Calculated properties

Compound  Space group  Theory  Remark  Result
orthorhombic AlPd<sub>3</sub>Ni<sub>4</sub>  Fmmm, no. 69  r²SCAN  -  cell volume V (32 atoms) 401.9 Å³; volume per atom 12.56 Å³
Pd2Ni3  C2/m  MEAM (force field)  -  cell volume V (10 atoms) 126.8 Å³
trigonal ZrSc<sub>2</sub>Ba<sub>3</sub>O<sub>9</sub>  P-3m1, no. 164  HSE06  -  cell volume V (15 atoms) 219.5 Å³; volume per atom 14.64 Å³
LuNbO4  Cmmm  GGA-PBE  -  cell volume V (Z = 2) 154.7 Å³; volume per atom 12.89 Å³
orthorhombic NbP<sub>2</sub>O<sub>7</sub>  Pca2<sub>1</sub>, no. 29  r²SCAN  -  cell volume V 581.2 Å³; number of atoms in the cell 40; volume per atom 14.53 Å³
Mg2CuCd  Fm-3m  SevenNet-0 (machine-learned potential)  -  cell volume V (Z = 4) 292.8 Å³
Fe3Co4Al  R-3m  r²SCAN  -  cell volume V (hexagonal axes, Z = 3) 274.3 Å³
PbCaV2O6  P4/mmm  GGA-PBE  -  cell volume V (Z = 1) 114.4 Å³
rhombohedral PbSi<sub>5</sub>N<sub>8</sub>  R-3m, no. 166  SevenNet-l3i5+D3(BJ) (machine-learned potential)  -  cell volume V (hexagonal axes) 396.6 Å³; number of formula units Z 3
tetragonal Li<sub>4</sub>K<sub>2</sub>S<sub>3</sub>  I4/mmm, no. 139  r2SCAN+rVV10  -  cell volume V (Z = 2) 344.5 Å³; volume per atom 19.14 Å³
TaW3Se5Te3  P3m1  LDA  -  cell volume V (12 atoms) 259.1 Å³; volume per atom 21.59 Å³
CoAu5  Cmmm  r²SCAN  not the ground state  cell volume V (12 atoms) 201.1 Å³; volume per atom 16.75 Å³
trigonal Zn<sub>2</sub>AlFe<sub>9</sub>  P-3m1, no. 164  r²SCAN  -  cell volume V (12 atoms) 144.9 Å³
orthorhombic Al<sub>2</sub>Cu<sub>9</sub>Y<sub>3</sub>  Immm, no. 71  r2SCAN+rVV10  -  cell volume V (28 atoms) 441.3 Å³
monoclinic Y<sub>2</sub>CeTl<sub>3</sub>Te<sub>6</sub>  C2/m, no. 12  r2SCAN+rVV10  -  cell volume V (24 atoms) 839.0 Å³
monoclinic Cd<sub>4</sub>PtPdY<sub>3</sub>  Cm, no. 8  GGA-PBEsol  -  cell volume V 399.2 Å³; number of formula units Z 2